Sc2Te3 (space group C2/m) by DFT-PBEsol → unit cell volume (20 atoms) 570.3 Å³
intermetallic Pt4Pd3 (space group Immm, No. 71) by EAM (force field) → unit cell volume (Z = 2) 207.0 Å³
LuInGaAlO6 (space group Cm, No. 8) by SevenNet-0 (machine-learned potential) → conventional cell volume 239.1 Å³, number of formula units Z 2, volume per atom 11.96 Å³
SrTeO3 (space group P21/c) by DFT-HSE06 → unit cell volume (20 atoms) 348.0 Å³, volume per atom 17.40 Å³
transjordanite (Ni2P) by BEEF-vdW → volume of the unit cell 101.8 Å³, number of formula units Z 3, volume per atom 11.31 Å³
Ca3Y (space group P4/nmm) by r2SCAN+rVV10 → unit cell volume 319.1 Å³, number of atoms in the cell 8
ThCr2Si2-type LaCo2P2 by DFT-PBEsol → unit cell volume (10 atoms) 154.7 Å³
sodium silver chromium fluoride NaAgCrF6 (space group C2/c, No. 15) by r2SCAN+U → cell volume V (Z = 4) 471.2 Å³
intermetallic V4GaAl (space group Cmmm, No. 65) by DFT-r2SCAN → unit cell volume 168.4 Å³, number of formula units Z 2
hafnium tantalum niobium nitride HfTaNbN3 (space group P3m1, No. 156) by PET-OMat-S (machine-learned potential) → cell volume (Z = 1) 67.10 Å³
intermetallic MgHfPd2 (space group Fm-3m, No. 225) by SevenNet-0 (machine-learned potential) → volume of the conventional unit cell (Z = 4) 277.8 Å³
Ca6Sb5P (space group P31m, No. 157) by DFT-r2SCAN → cell volume V 374.9 Å³, number of formula units Z 1, volume per atom 31.24 Å³
hcp Mg by optB86b-vdW → volume of the conventional unit cell 45.48 Å³, number of atoms in the cell 2, volume per atom 22.74 Å³
barium bismuth nitride BaBi2N2 (space group I4/mmm, No. 139) by DFT-r2SCAN → unit-cell volume 225.0 Å³, number of formula units Z 2, volume per atom 22.50 Å³
C16H18O4 (space group P-1) by r2SCAN+rVV10 → unit cell volume (Z = 2) 592.0 Å³
CaLa2SiN (space group P4/mmm, No. 123) by TM → unit-cell volume (5 atoms) 118.7 Å³, volume per atom 23.74 Å³
platinum germanide Pt2Ge (space group P6_3/mmc, No. 194) by SCAN → unit cell volume (Z = 2) 92.28 Å³
Ge2Ga2Te5 (space group P-3m1) by rev-vdW-DF2 → unit cell volume 244.0 Å³, number of atoms in the cell 9
CsK2I3 (space group P-3m1) by DFT-r2SCAN → volume of the conventional unit cell (Z = 1) 294.3 Å³, volume per atom 49.06 Å³
intermetallic Sc8FeCu2 (space group C2/m, No. 12) by DFT-PBEsol → unit-cell volume 422.7 Å³, number of atoms in the cell 22
TbTeBr (space group Pmmn, No. 59) by rev-vdW-DF2 → unit cell volume 208.3 Å³, number of formula units Z 2
sodium carbide NaC (space group Immm, No. 71) by DFT-PBEsol → unit-cell volume (Z = 4) 140.3 Å³
zirconium sulfide ZrS (space group P4/nmm, No. 129) by GFN1-xTB (tight binding) → volume of the conventional unit cell (4 atoms) 80.29 Å³
MgScSbO5 (space group Cc, No. 9) by r2SCAN+rVV10 → conventional cell volume (32 atoms) 369.3 Å³, volume per atom 11.54 Å³
Mo4C (space group P2/m) by DFT-r2SCAN → volume of the conventional unit cell (Z = 1) 69.45 Å³
aluminum tungsten oxide Al12W5O33 (space group C2/m, No. 12) by DFT-r2SCAN → unit-cell volume (200 atoms) 1958 Å³
intermetallic HfIrCo4 (space group F-43m, No. 216) by DFT-PBEsol → cell volume 296.9 Å³, number of formula units Z 4
intermetallic NiCu (space group Pm-3m, No. 221) by PET-OMat-S (machine-learned potential) → volume of the conventional unit cell 22.48 Å³, number of formula units Z 1, volume per atom 11.24 Å³
silver niobium sulfide Ag3NbS4 (space group P-43m, No. 215) by PET-OMAD-S (machine-learned potential) → unit cell volume (Z = 1) 211.2 Å³, volume per atom 26.39 Å³
Hf3ZrCN3 (space group P4/mmm, No. 123) by HISS → conventional cell volume 94.65 Å³, number of formula units Z 1
tantalum vanadium nitride TaVN2 (space group Pmm2, No. 25) by RPBE → cell volume 40.18 Å³, number of atoms in the cell 4, volume per atom 10.05 Å³
CuS2Cl6 (space group P-1, No. 2) by r2SCAN+rVV10 → unit cell volume (Z = 1) 213.2 Å³, volume per atom 23.69 Å³